Computed values

Compound	Symmetry	Theory	Remark	Average spin moment per Fe atom as its share of the total spin moment [Bohr magnetons]
cubic La21Fe8C12Bi7	Fm-3m, no. 225	DFT (r2SCAN)	With all its spins parallel, the crystal lies 53 meV per spin above this order in r2SCAN, which is far less than in the model. So its spins don't follow the model, and none of these values can be relied on	1.80